Within r²SCAN+U, ZnCoTe3O8 (C2) is found to have an average electron effective mass of 3.60 m_0.